Simulation summary

Formula & Symmetry & Method & Remark & Result \\
\hline
SnAlCu$_4$ & F-43m & PET-MAD-S 1.6 (machine-learned potential) & - & volume of the unit cell (Z = 4) 334.6 Å³ \\
Mn$_4$ScLuC$_4$ & F222 & PBEsol & - & volume of the unit cell 425.8 Å³; number of formula units Z 4 \\
MoTi$_3$N$_4$ & Cmmm & r²SCAN & - & volume of the unit cell 153.8 Å³; number of atoms in the cell 16 \\
Sn2SiGeO8 & P1 & PBEsol & - & volume of the unit cell (12 atoms) 173.7 Å³; volume per atom 14.47 Å³ \\
NiRaC$_2$ & P4/nmm & r²SCAN & - & volume of the unit cell 179.2 Å³; number of formula units Z 2; volume per atom 22.40 Å³ \\
Zr$_2$O & P-3m1 & SevenNet-l3i5 (machine-learned potential) & doubtful: it relaxed to a cell whose proportions differ from the given one's by over 8% & volume of the unit cell (3 atoms) 47.48 Å³; volume per atom 15.83 Å³ \\
WLi$_2$O$_4$ & I-4 & r²SCAN & - & volume of the unit cell 187.2 Å³; number of formula units Z 2; volume per atom 13.37 Å³ \\
GaCo$_2$Y$_2$ & C2/c & PBEsol & - & volume of the unit cell (Z = 4) 352.8 Å³ \\
VGe$_2$ & I4/mmm & r²SCAN & - & volume of the unit cell (Z = 2) 86.88 Å³ \\
CaCd2ZnTe4 & I-4 & PET-MAD-S 1.6 (machine-learned potential) & - & volume of the unit cell (16 atoms) 566.5 Å³ \\
Al$_3$Rh$_4$Ge & Im-3m & r²SCAN & - & volume of the unit cell 214.1 Å³; number of formula units Z 2; volume per atom 13.38 Å³ \\
Al$_2$CuRu & Cmme & MACE-MPA-0 (machine-learned potential) & - & volume of the unit cell (16 atoms) 216.5 Å³ \\
Zr5Ga & Cmmm & SOGGA11 & - & volume of the unit cell 262.7 Å³; number of atoms in the cell 12 \\
cubic perovskite YbCsF$_3$ & - & r²SCAN & - & volume of the unit cell 96.75 Å³; number of atoms in the cell 5; volume per atom 19.35 Å³ \\
Sc$_4$As$_3$Te & Cmmm & HSE06 & - & volume of the unit cell 344.0 Å³; number of formula units Z 2; volume per atom 21.50 Å³ \\
2H-WS$_2$ & P6$_3$/mmc & r2SCAN+rVV10 & - & volume of the unit cell (6 atoms) 108.7 Å³ \\
ZnPdNiBa & R3m & r²SCAN & - & volume of the unit cell (hexagonal axes, Z = 3) 267.6 Å³ \\
Ga$_2$Ca & P6/mmm & PBEsol & - & volume of the unit cell 64.34 Å³; number of formula units Z 1; volume per atom 21.45 Å³ \\
GaCa$_3$O & Pm-3m & r2SCAN+D4 & - & volume of the unit cell 107.6 Å³; number of formula units Z 1 \\
alpha-Pt$_2$Si & - & PET-OMat-S (machine-learned potential) & - & volume of the unit cell 94.45 Å³; number of atoms in the cell 6; volume per atom 15.74 Å³ \\
WTa & Cmmm & EAM (force field) & - & volume of the unit cell 67.06 Å³; number of formula units Z 2; volume per atom 16.77 Å³ \\
B$_2$AlSb$_3$ & Imm2 & r²SCAN & - & volume of the unit cell 259.7 Å³; number of atoms in the cell 12 \\
ReLaBa$_2$O$_6$ & Fm-3m & r²SCAN & - & volume of the unit cell 640.0 Å³; number of formula units Z 4; volume per atom 16.00 Å³ \\
Bi$_2$Ca$_2$Sr$_2$O & Imm2 & PBEsol & - & volume of the unit cell 399.9 Å³; number of atoms in the cell 14 \\
MgCa$_2$S$_3$ & Immm & r²SCAN & - & volume of the unit cell (12 atoms) 255.7 Å³; volume per atom 21.31 Å³ \\
Ta$_2$BaS$_4$ & Pmc2$_1$ & r²SCAN & - & volume of the unit cell 310.0 Å³; number of atoms in the cell 14 \\
WTaGeSi$_3$ & P4mm & SevenNet-0 (machine-learned potential) & - & volume of the unit cell 88.09 Å³; number of formula units Z 1 \\
BiVO4 & Pbcn & HSE06 & - & volume of the unit cell (24 atoms) 322.6 Å³; volume per atom 13.44 Å³ \\
TaVSiGe & Pmm2 & PBEsol & - & volume of the unit cell (Z = 2) 119.3 Å³ \\
Fe22GaB6 & Fm-3m & r²SCAN & - & volume of the unit cell 1221 Å³; number of atoms in the cell 116; volume per atom 10.53 Å³ \\
LaGe$_5$ & Immm & r2SCAN+rVV10 & - & volume of the unit cell 250.8 Å³; number of formula units Z 2; volume per atom 20.90 Å³ \\
W$_9$Nb & P4/mmm & r²SCAN & - & volume of the unit cell (Z = 1) 161.0 Å³ \\